| Compound | Space group | Theory | Result |
|---|---|---|---|
| Hg2InBi5 | Cm | r²SCAN+rVV10 | Hg 5d PDOS at E_F (states/eV/Hg atom) 0.018; In 5s PDOS at E_F (states/eV/In atom) 0.093; In 5p PDOS at E_F (states/eV/In atom) 0.29; Bi 6s PDOS at E_F (states/eV/Bi atom) 0.028; Bi 6p PDOS at E_F (states/eV/Bi atom) 0.41 |
| Cd1 Li1 Na1 Se4 Si1 | Pc, no. 7 | r²SCAN+rVV10 | density 3.95 g/cm³; energy relative to the most stable decomposition products 9 meV/atom; cohesive energy (E_coh) 3.40 eV/atom |
| Br3 F1 Pd1 Rb2 | Amm2, no. 38 | r²SCAN+rVV10 | formation energy -1.59 eV/atom |
| C24H30Cd2N2O10 | P-1, no. 2 | r²SCAN+rVV10 | second-order elastic constant C44 8.0 GPa; second-order elastic constant C55 9.6 GPa; second-order elastic constant C66 11.4 GPa; second-order elastic constant C14 -2.5 GPa; second-order elastic constant C15 -4.3 GPa; second-order elastic constant C16 1.3 GPa |